Compound & Space group & Method & Result \\
\hline
Ba2InReO6 & Fm-3m & r2SCAN & 5p-projected electron count per Ba site in the occupied bands 5.9; barycentre of the filled part of the Ba 5p band referenced to the Fermi energy -12.78 eV; 5s-projected electron count per In site in the occupied bands 0.5; barycentre of the filled part of the In 5s band referenced to the Fermi energy -8.18 eV; 5p-projected electron count per In site in the occupied bands 0.7; barycentre of the filled part of the In 5p band referenced to the Fermi energy -5.91 eV \\
AgBS$_{2}$ & R3c & r2SCAN & ω$_{LO}$,max 970 cm⁻¹ \\
NiAu2Sb6 & P-31m & r2SCAN+rVV10 & DOS at E$_{F}$ 0.37 per eV per atom \\
cobalt oxide Co$_{13}$O$_{16}$ & R$\bar{3}$m & r2SCAN+U & max. atomic moment 2.59 μ_B; volume magnetization μ$_{0M}$ 0.38 T; energetic preference for ferromagnetism over the lowest-lying alternative ordering -12 meV per magnetic atom \\
intermetallic Ir$_{2}$ZnIn$_{2}$ & C2/c & r2SCAN & reflectivity (450 nm) 44 %; reflectivity (550 nm) 50 %; reflectivity (633 nm) 53 %; reflectivity (650 nm) 54 % \\
PuRu2 & Fd-3m & r2SCAN & local magnetic moment on Pu 4.86 μ_B; local magnetic moment on Ru -0.97 μ_B \\
intermetallic LuNbOs$_{2}$ & P4/mmm & r2SCAN & lutetium 5d density of states at the Fermi energy per eV per lutetium atom 0.11; lutetium 4f density of states at the Fermi energy per eV per lutetium atom 0.002; niobium 4d density of states at the Fermi energy per eV per niobium atom 0.20; osmium 5d density of states at the Fermi energy per eV per osmium atom 0.13 \\
Ag3RhCl6 & P21/c & r2SCAN shifted to the HSE06 gap & calculated absorption threshold measured from the band-gap energy 0.34 eV; direct absorption onset at α = 10 μm⁻¹ 2.97 eV; direct absorption coefficient at 589 nm 0.00 per μm; ideal solar cell efficiency for a 0.5 μm thick absorber with direct absorption only 5.9 % \\